DFT results

According to r2SCAN, with independent particles, CsBaBi2 (C2/m) (gap: HSE06, wavelength: 365, period: 100, width: 30, height: 150) has a Re(ñ) of the film at 365 nm of 2.80 and a k<sub>film</sub>(365 nm) of 1.84.
According to r2SCAN with the gap of HSE06, with independent particles, Sc<sub>2</sub>IrO<sub>6</sub> (P321) (gap: HSE06, wavelength: 365, period: 100, width: 30, height: 150) has a Re(ñ) of the film at 365 nm of 2.63 and a k<sub>film</sub>(365 nm) of 0.85.
According to r2SCAN with the gap of G0W0 from r2SCAN, with independent particles, La<sub>3</sub>SiN<sub>4</sub>F (Pnma) (gap: G0W0, wavelength: 365, pitch: 164, height: 292) has a Re(ñ) of the film at 365 nm of 2.71 and a k<sub>film</sub>(365 nm) of 0.00.